monoclinic NbMo3Se8 [#6]; PBE+D3(BJ); mean bond length between the Se site and its 3 nearest neighbours 2.572 angstrom